YSc2AlN4 (space group Pmmm) was studied in DFT-r2SCAN, where its unit cell volume (Z = 1) equals 91.99 Å³ and its volume per atom equals 11.50 Å³. Ag2ZnGeS4 (space group I-42m) was studied in DFT-PBEsol, where its unit cell volume (Z = 2) equals 333.7 Å³. Within DFT-PBEsol, SnSiO4 (space group Pmn21) is found to have a unit cell volume of 119.5 Å³ and a number of formula units Z of 2. Within DFT-r2SCAN, Mo4Ru3Al (space group Pmmm) is found to have a unit cell volume (Z = 1) of 119.1 Å³.